SrAuAs [P63/mmc] by DFT-r2SCAN -> wavenumber of the lowest-lying optical phonon at the Brillouin zone centre (negative if imaginary) 51.89 cm-1
Mn2P [Pnma, no. 62] by DFT-r2SCAN -> manganese 3d occupation number per atom 5.9, mean energy of the filled manganese 3d states measured from the Fermi level -2.49 eV, phosphorus 3p occupation number per atom 3.8, mean energy of the filled phosphorus 3p states measured from the Fermi level -5.46 eV
Ti2Pd3 [C2/m, no. 12] by DFT-PBEsol -> electron-phonon coupling strength λ 0.461, average distance an electron travels between collisions at 300 K 2.898 nm
Zr6C3O2 (1 1 0) surface [C2/m, no. 12], 14.1 Å film by BEEF-vdW -> near-Fermi-level density of states (DOS, window half-width ≈ 0.2 eV) 0.472 states/eV per atom
Ti3Ga2Al [P4/mmm] by DFT-r2SCAN -> bulk modulus 126 GPa
BiNiTeO6 (10-10) surface [P-31c, no. 163], top layer Ni (out of NiTe), then 2 O, 2 O, Te (out of NiTe) and Bi2O4, from the bulk band edges by DFT-HSE06 -> surface EA 5.5 eV
SrMg2Bi2 [P-3m1, no. 164] by G0W0 with spin-orbit coupling -> computed energy gap 0.8 eV
Ti2Ga3Al [I-4m2], spin-orbit: if heavy by isotropic Eliashberg theory in r²SCAN -> r2SCAN superconducting transition temperature from isotropic Eliashberg theory including any spin-orbit correction 0.0 K
LiMnP3O9 [P2_12_12_1, no. 19] by r²SCAN+U -> minimum P–O interatomic distance 1.48 Å, minimum Li–O interatomic distance 2.04 Å, minimum Mn–O interatomic distance 2.15 Å
SrGe3S4 [Pm, no. 6] by DFT-r2SCAN -> electron effective mass m* 0.33 m_0
amorphous Ge0.45Te0.16Se0.39 by r²SCAN+rVV10 (remark: a learned potential made the glass) -> phonon heat capacity Cv(500 K) in the harmonic approximation 0.292 J g⁻¹ K⁻¹, phonon heat capacity Cv(600 K) in the harmonic approximation 0.294 J g⁻¹ K⁻¹
SrTcO3 [Pm-3m] by DFT-r2SCAN -> bulk/shear modulus ratio 1.99, longitudinal elastic wave velocity (vl) 7.15 km/s, transverse speed of sound 3.92 km/s, average acoustic velocity 4.37 km/s, characteristic Debye temperature Θ 562 K, minimum lattice thermal conductivity 1.6 W/m·K